Within r2SCAN meta-GGA, Ru2ZrAl [Fm-3m] is found to have a crystal density of 8.69 g/cm^3, a decomposition energy (negative if stable) of 3 meV/atom, a cohesive energy of the solid of 6.21 eV/atom and a N(EF) of 0.82 per eV per atom.
Within rev-vdW-DF2, K2GeBr6 [P-3m1] is found to have a crystal density of 3.70 g/cm^3.
K2CdPdF6 [P4/mmm] was studied in r2SCAN meta-GGA, where its crystal density equals 4.21 g/cm^3, its decomposition energy (negative if stable) equals 24 meV/atom and its cohesive energy of the solid equals 3.61 eV/atom.
Within r2SCAN meta-GGA, NiMnCl6 [R-3] is found to have a crystal density of 3.34 g/cm^3, a decomposition energy (negative if stable) of 88 meV/atom and a cohesive energy of the solid of 2.96 eV/atom.
La2PtSi3 [Pmma] was studied in r2SCAN meta-GGA, where its crystal density equals 7.00 g/cm^3, its decomposition energy (negative if stable) equals 8 meV/atom, its cohesive energy of the solid equals 5.69 eV/atom and its N(EF) equals 0.44 per eV per atom.
Within r²SCAN+U, Rb2LiNiF6 [C2/m] is found to have a crystal density of 4.23 g/cm^3 and a decomposition energy (negative if stable) of 18 meV/atom.
Na3Mn2O5 [P1] was studied in r²SCAN+U, where its crystal density equals 4.11 g/cm^3.
α-magnesium was studied in DFT (PBEsol), where its crystal density equals 1.795 g/cm^3, its average nearest-neighbour interatomic distance equals 3.167 angstrom and its mean separation ⟨d⟩ between magnesium and its 12 closest neighbors equals 3.168 angstrom. Experiment gives Mg (P63/mmc) a density of 1.74 g/cm³ (HCP, 298 K).
LiCuZrS3 [P21/m] was studied in r²SCAN+rVV10, where its crystal density equals 3.96 g/cm^3, its decomposition energy (negative if stable) equals -15 meV/atom and its cohesive energy of the solid equals 4.90 eV/atom.
Within r2SCAN meta-GGA, Ca3NbBi5 [P63/mcm] is found to have a crystal density of 8.06 g/cm^3, a decomposition energy (negative if stable) of 81 meV/atom, a cohesive energy of the solid of 3.23 eV/atom and a N(EF) of 0.53 per eV per atom.
B2 AuZn [Pm-3m] was studied in r2SCAN meta-GGA, where its crystal density equals 13.96 g/cm^3, its decomposition energy (negative if stable) equals 10 meV/atom, its cohesive energy of the solid equals 2.67 eV/atom and its N(EF) equals 0.23 per eV per atom.
Within r²SCAN+U, CrRh2O4 [I41/amd] is found to have a crystal density of 6.92 g/cm^3.
Within r2SCAN meta-GGA, ThCd2 [P6/mmm] is found to have a crystal density of 9.95 g/cm^3, a decomposition energy (negative if stable) of -36 meV/atom, a cohesive energy of the solid of 2.91 eV/atom and a N(EF) of 0.74 per eV per atom.
Within DFT-LDA, Na5F7 [R-3m] is found to have a crystal density of 2.85 g/cm^3.
Hg2Al4Po3Te5 [Pm] was studied in r²SCAN+rVV10, where its crystal density equals 6.34 g/cm^3, its decomposition energy (negative if stable) equals 37 meV/atom and its cohesive energy of the solid equals 2.93 eV/atom.
Within r²SCAN+rVV10, Eu2SnBr6 [P-3m1] is found to have a crystal density of 5.21 g/cm^3, a decomposition energy (negative if stable) of 49 meV/atom and a cohesive energy of the solid of 3.69 eV/atom.